First-principles data

CsThPd4Si2P2 (P4/mmm) / DFT-r2SCAN / unit cell volume (Z = 1) 212.5 Å³